Calculated properties

[DFT-PBEsol] rhombohedral LaGaO3 [R-3c], +1.2% biaxial strain in the (0001) plane: minimum optical phonon frequency ω_min at the Γ point (imaginary modes negative) = 45.07 cm^-1, orientationally averaged electronic relative permittivity εr,∞ = 5.133, n_avg (long-wavelength limit, mean over directions) = 2.266, linear birefringence (e-ray index minus o-ray index) = -0.069
[r2SCAN+rVV10] rhombohedral ZnIn2S4: electric field gradient Vzz at Zn = 8.46 ×10²¹ V/m², Zn quadrupolar asymmetry parameter ηQ = 0.00, magnitude of CQ(Zn) = 25.0 MHz, highest Zn NQR frequency = 7.49 MHz